First-principles data

With DFT (PBEsol), we obtain for VPdNi6 (space group P4/mmm) a density of states within about 0.4 eV of the Fermi level of 1.392 states/eV per atom, a spin polarisation near the Fermi level of -1.24 % and a largest spin moment on one atom of 0.016 μB.
With r2SCAN+rVV10, we obtain for a neutral S interstitial in MgScS2 (space group R-3m) (28-atom cell) a density of states within about 0.4 eV of the Fermi level of 0.326 states/eV per atom.
With DFT (PBEsol), we obtain for a neutral Vac(Al) center in TiMo2Al2 (space group P4/mbm) (calculated in a cell of 30 atoms) a density of states within about 0.4 eV of the Fermi level of 0.500 states/eV per atom.
With DFT (r2SCAN), we obtain for Ni5Al6 (space group Immm) a density of states within about 0.4 eV of the Fermi level of 0.389 states/eV per atom.
Calculations on Os substituting for Ir in MoIrO6 (space group P4/mnc) (1 in 4) with DFT (LDA) yield a density of states within about 0.4 eV of the Fermi level of 0.345 states/eV per atom.
With TASK, we obtain for Ir10CoNi (space group I4/mmm) a density of states within about 0.4 eV of the Fermi level of 0.899 states/eV per atom, a spin polarisation near the Fermi level of -2.86 % and a largest spin moment on one atom of 2.267 μB.
Calculations on a Cl(N) center in Hf3ZrCN3 (space group Pm-3m) (1-in-12 replacement) with DFT (r2SCAN) yield a density of states within about 0.4 eV of the Fermi level of 0.269 states/eV per atom.
With DFT (r2SCAN), we obtain for Ni3Au2CuSn6 (space group P-3m1) a density of states within about 0.4 eV of the Fermi level of 0.411 states/eV per atom.
Calculations on a Ta(Np) center (next to 4 O and 2 S) in Np4SO3 (space group Pm-3m) (x_Ta = 25%) with DFT (r2SCAN) (remark: doubtful) yield a density of states within about 0.4 eV of the Fermi level of 0.674 states/eV per atom and a spin polarisation near the Fermi level of 44.12 %.
With optPBE-vdW, we obtain for Ba3Pd3Zn3Ga2Si (space group Cm) a density of states within about 0.4 eV of the Fermi level of 0.627 states/eV per atom.
Calculations on a Ti(Zr) center (13-fold site) in Zr6FeSb2 (space group P-62m) (x_Ti = 2.78%) with hybrid DFT (HSE06) (remark: doubtful: the cells may differ in a second way, such as a distortion that only some of them made, so their differences needn't come from the stated change) yield a density of states within about 0.4 eV of the Fermi level of 0.591 states/eV per atom.
Calculations on a neutral Vac(Ta) center in ordered Ba0.5Ca0.5TaO3 (space group P4/mmm) (calculated in a cell of 40 atoms) with rev-vdW-DF2 yield a density of states within about 0.4 eV of the Fermi level of 0.138 states/eV per atom.
Calculations on a neutral Vac(Ca) center in Sr2CaIr (space group Pnma) (calculated in a cell of 32 atoms) with hybrid DFT (HSE06) yield a density of states within about 0.4 eV of the Fermi level of 0.396 states/eV per atom.
Calculations on a Ga(Ge) center in Sc3ZnAl3Ge2 (space group P31m) (1-in-6 replacement) with DFT (r2SCAN) yield a density of states within about 0.4 eV of the Fermi level of 0.448 states/eV per atom.
Calculations on Co2AgS4 (space group Fd-3m) (pressure: 5 GPa) with MS1 yield a density of states within about 0.4 eV of the Fermi level of 0.396 states/eV per atom.
With r2SCAN-L, we obtain for YHf2N3 (space group P-3m1) a density of states within about 0.4 eV of the Fermi level of 0.255 states/eV per atom.